DFT results

Task: estimate the DFT (r2SCAN) result for orthorhombic Ca₅YPt₆ (space group Cmmm, No. 65).
Answer: average Bader charge of Ca 1.37 e, average Bader charge of Y 1.78 e and average Bader charge of Pt -1.44 e